Calculated properties

Crystal & Symmetry & System & Method & Remark & Result & expt. \\
\hline
Fm-3m MgO(100) on Fd-3m Ge(100) & - & - & r²SCAN+rVV10 & this method missed its lab check & conduction offset (film less substrate) 4.53 eV & the interface of Ge with MgO: conduction band offset 3.48 eV (MgO's edge is the higher, from measured valence offset and band gaps 7.83 and 0.67 eV, XPS core-level) \\
Li2SiO3 & Cmc2_1 & - & DFT-PBEsol & - & formation energy -2.59 eV/atom & formation enthalpy -1649.5 kJ/mol (single crystal, 298.15 K) \\
KBe2MoF8 & R-3 & - & r²SCAN+U & - & energy above hull 10 meV/atom; density 3.26 g/cm³ & - \\
Bi2Se3O10(11-1) [C2/c] with a TiN(100) [Fm-3m] overlayer & - & - & r²SCAN+rVV10 & this method failed a lab check: work of separation & work of separation 1.18 J/m² & - \\
bixbyite In2O3 & - & - & DFT (r2SCAN) & - & highest phonon frequency 623 cm-1; mean phonon frequency 328 cm-1; Debye temperature of the mean phonon frequency 629 K; widest phonon gap 30 cm-1; zero point energy 60.9 meV/atom; isochoric specific heat at 298 K 0.357 J/(g K) & - \\
LiRh2Ge & Fm-3m & - & DFT (r2SCAN) & - & mean Bader basin volume (Li) 2.7 Å³; mean Bader basin volume (Rh) 17.4 Å³; mean Bader basin volume (Ge) 12.7 Å³ & - \\
cubic Rb2GeF6 & - & - & DFT (r2SCAN) & - & mean Bader basin volume (Rb) 25.2 Å³; mean Bader basin volume (Ge) 5.4 Å³; mean Bader basin volume (F) 15.7 Å³ & - \\
Cs2LiTlCl6 & Fm-3m & - & r²SCAN+SOC & - & r2SCAN gap with the coupling 2.07 eV & - \\
NpHBr6 & C2/m & - & r²SCAN+rVV10 shifted to the HSE06 gap & - & computed onset above band gap 0.07 eV; direct absorption at 589 nm 4.6 per μm; efficiency of an ideal solar cell 0.5 μm thick by direct absorption 26.4 % & - \\
LiAgPb2Te2F2 & P-4m2 & - & PET-MAD-S 1.6 (machine-learned potential) & - & volume 22.5 Å³/atom & - \\
CaSc3(BO3)4 & R32 & - & DFT (r2SCAN) & - & vibrational free energy (50 K) 92 meV/atom; vibrational free energy (100 K) 91 meV/atom; vibrational free energy (200 K) 83 meV/atom; vibrational free energy (298 K) 70 meV/atom; vibrational free energy (600 K) -3 meV/atom; vibrational free energy (1000 K) -152 meV/atom & - \\
dolomite-type BaTi(BO3)2 & R-3 & H interstitial defect (H_i) & r²SCAN with HSE06 band edges & The perfect crystal gains by a distortion that a defect or a carrier set off in another calculation, so it is probably unstable at 0 K, and these numbers are for the undistorted form & transition level above valence band (+1/0) 3.24 eV; transition level below conduction band (+1/0) 1.00 eV & - \\